Computed values

r²SCAN run on AgBi2O4 (P4/ncc), at a temperature of 600 K finished: phonon frequency at which cumulative κ_lat reaches 50% of the total = 32 cm^-1, phonon frequency at which cumulative κ_lat reaches 90% of the total = 147 cm^-1
r²SCAN+rVV10 run on RbVOCl4 (C2) finished: distance to the convex hull = 0.0 meV per atom, E_coh = 3.88 eV atom⁻¹, ρ = 2.91 g/cm³
MACE-MPA-0 (machine-learned potential) run on Zr4PtNi (P4/mmm) finished: mean atomic volume = 19.4 Å3/atom
r²SCAN run on Ba6Ti5OS15 (C2221), (010) surface finished: surface ionisation energy = 4.25 eV
r²SCAN run on ScInS2 (R3m) finished: mean Bader basin volume V_Bader of Sc = 10.1 Å3, mean Bader basin volume V_Bader of In = 26.2 Å3, mean Bader basin volume V_Bader of S = 27.3 Å3
r²SCAN with spin–orbit coupling run on PbCl2-type BaF2, holes (remark: The holes are so heavy that they may hop rather than move in bands, which the calculation assumes) finished: S at carrier concentration 1e+18 cm⁻³ and T = 300 K = 762 uV/K, S at carrier concentration 1e+19 cm⁻³ and T = 300 K = 564 uV/K, S at carrier concentration 1e+20 cm⁻³ and T = 300 K = 369 uV/K, S at carrier concentration 1e+21 cm⁻³ and T = 300 K = 191 uV/K
r²SCAN run on YFeSi (P4/nmm) finished: plasma frequency ωp = 2.77 eV, root mean square (RMS) electron velocity on the Fermi surface = 4.02 ×10⁵ m/s, resistivity–mean free path product (ρλ) = 26.9 ×10⁻¹⁶ Ω m², minimum plasma frequency = 1.76 eV, maximum plasma frequency = 3.16 eV, ρλ product along the best axis = 21.0 ×10⁻¹⁶ Ω m²
r²SCAN run on BaTaTeO6 (P-31c) finished: plasma frequency ωp = 1.78 eV, root mean square (RMS) electron velocity on the Fermi surface = 2.76 ×10⁵ m/s, resistivity–mean free path product (ρλ) = 43.8 ×10⁻¹⁶ Ω m², minimum plasma frequency = 0.26 eV, maximum plasma frequency = 2.17 eV, ρλ product along the best axis = 29.5 ×10⁻¹⁶ Ω m²
r²SCAN+U run on PbGa2UI8 (P2/m) finished: number of 6d electrons per uranium atom in filled states = 2.3, number of 5f electrons per uranium atom in filled states = 2.9, U 5f-band center vs. VBM (occupied states) = -1.33 eV, number of 5p electrons per iodine atom in filled states = 5.2, I 5p-band center vs. VBM (occupied states) = -2.00 eV
r²SCAN run on Pd3Au3Al (Cmmm) finished: ρλ figure of merit along the worst transport axis = 16.5 ×10⁻¹⁶ Ω m²
r²SCAN run on olivine Li2ZnBr4 finished: stiffness matrix element C11 = 33.4 GPa, stiffness matrix element C12 = 13.5 GPa, stiffness matrix element C13 = 11.1 GPa, stiffness matrix element C22 = 33.2 GPa, stiffness matrix element C23 = 10.9 GPa, stiffness matrix element C33 = 53.3 GPa
r²SCAN run on Rh4ZnIn3 (P4/mmm) finished: number of 4d electrons per rhodium atom in filled states = 8.6, centre of gravity of the occupied Rh 4d states with respect to the Fermi energy = -2.41 eV, number of 3d electrons per zinc atom in filled states = 10, centre of gravity of the occupied Zn 3d states with respect to the Fermi energy = -7.06 eV, number of 5s electrons per indium atom in filled states = 1.0, centre of gravity of the occupied In 5s states with respect to the Fermi energy = -6.97 eV
rigid-ion Morse (force field) run on CaZn7O8 (P3m1), +1.5% biaxial strain in the (10-10) plane finished: energy relative to the unstrained structure = 2.015 meV per atom, mean in-plane stress σ∥ (positive = tensile) = 1.765 GPa
r²SCAN run on AuRh2Te4 (C2/m) finished: unscreened free-carrier plasma energy ħω_p = 3.06 eV, lowest bare plasma energy over all polarisations = 2.16 eV, lowest plasmon energy = 17.56 eV, solar energy absorption of an opaque layer = 46 %, visible light transmission (VLT) through a 10 nm film = 22 %, spectral width of the indefinite-permittivity range = 0.00 eV
HSE06 run on MgO, Au migration by the interstitial mechanism, rock-salt, charge +1 (remark: this method missed its lab check) finished: ΔEm for three-dimensional migration = 0.38 eV
r²SCAN+rVV10 run on WMoSe2S2 (P-3m1), at a temperature of 600 K finished: phonon frequency at which cumulative κ_lat reaches 50% of the total = 90 cm^-1, phonon frequency at which cumulative κ_lat reaches 90% of the total = 136 cm^-1
r²SCAN run on Pd2CuAg3 (P-1) finished: Pd-4d N(EF) per eV per Pd atom = 0.34, Cu-3d N(EF) per eV per Cu atom = 0.10, Ag-4d N(EF) per eV per Ag atom = 0.044
HSE06 run on HfZrO4 (Pc), magnesium substituting for hafnium (Mg_Hf), ordered mixed crystal (remark: the host may rearrange around Mg_Hf(+1); a lower state of Mg_Hf(+1) may be missing; shallow levels aren't counted) finished: highest charge state in which the defect is stable = 1 e
r²SCAN with HSE06 band edges run on Sm(IO3)3 (P21/c), sulfur substituting for oxygen (S_O), 4e site (0.36, 0.66, 0.05), in equilibrium with the decomposition products of the host (remark: further charges may be stable) finished: formation energy ΔEf with the Fermi level at the center of the bandgap = 8.09 eV
r²SCAN+rVV10 with HSE06 band edges run on In2Se3 (Cc), Zn on In's site, site 4a at 0.03 0.26 0.5, in the growth that favours it most (remark: further charges may be stable) finished: formation energy ΔEf with the Fermi level at the center of the bandgap = 0.62 eV
r²SCAN run on K2IrBr6 (C2/m), (001) surface, 11.9 Å film finished: magnetization M = 0.11 μB per atom
LMBJ run on Ga4SnSb2Te (I-42m) finished: hole effective mass mh* harmonically averaged over directions = 0.121 m_0
r²SCAN run on TiIrPdZn (I-4m2) finished: R at λ = 450 nm = 53 %, R at λ = 550 nm = 53 %, R at λ = 633 nm = 53 %, R at λ = 650 nm = 53 %
MACE-MPA-0 (machine-learned potential) run on Ta2SiP3 (P-4m2) finished: formation energy = -0.56 eV atom⁻¹
HSE06+BSE run on YTi2TaO8 (I-4m2), fixed LaTi2TaO8 cell finished: lowest direct exciton binding energy = 0.432 eV, real part of the complex refractive index at 589 nm with excitonic effects = 2.321
r²SCAN run on Ca3Au7Si4 (C2/m) finished: real part of the dielectric function at 633 nm = 3.2, imaginary part of the dielectric constant at a wavelength of 633 nm = 19
r²SCAN+U run on Cs2PuV3F12 (C2/m) finished: magnitude of the Pu spin magnetic moment with spin-orbit coupling = 4.20 μ_B
r²SCAN+rVV10 run on In10RhS10 (Pbam) finished: zz component of the Rh electric-field-gradient tensor in its principal axis system = -4.07 ×10²¹ V/m², ηQ(Rh) = 0.41
r²SCAN with HSE06 band edges run on AgScSe2 (P-3m1), zirconium substituting for scandium (Zr_Sc), in the growth regime where the defect forms most readily finished: formation energy in the +1 charge state with the Fermi level at the valence band maximum = -0.24 eV, formation energy in the 0 charge state with the Fermi level at the valence band maximum = 1.04 eV, formation energy in the -2 charge state with the Fermi level at the valence band maximum = 4.41 eV
r²SCAN+rVV10 run on NaTlNpTe3 (P21/m) finished: electron effective mass m* = 13.00 m_0
r²SCAN run on Ho (R-3m) (remark: 4f levels left out) finished: computed band gap = 0.00 eV [experiment: Ho (phase not stated): band gap 0 eV (metallic, no gap)]
r²SCAN run on Sc5Mg2Hf (I4/mmm) finished: plasma frequency ωp = 2.55 eV, root mean square (RMS) electron velocity on the Fermi surface = 2.55 ×10⁵ m/s, resistivity–mean free path product (ρλ) = 21.7 ×10⁻¹⁶ Ω m², minimum plasma frequency = 1.79 eV, maximum plasma frequency = 2.86 eV, ρλ product along the best axis = 17.4 ×10⁻¹⁶ Ω m²